According to r²SCAN, rhombohedral titanium(IV) nitride (Ti₃N₄) in R3̄m, #166 has a unit-cell volume (hexagonal axes, Z = 3) of 235.4 Å³ and a volume per atom of 11.21 Å³. At the PBE level, rhombohedral HgTe₂Zn in R3m, #160 shows a unit-cell volume (hexagonal axes) of 402.7 Å³, a number of formula units Z of 3 and a volume per atom of 33.56 Å³. At the PET-OMat-S (machine-learned potential) level, tetragonal Cd₄S₂SeTe in P4̄m2, #115 shows a unit-cell volume of 471.3 Å³ and a number of atoms in the cell of 16. According to PBEsol, Ga2AlN2P in P3m1 has a unit-cell volume of 164.0 Å³ and a number of formula units Z of 2.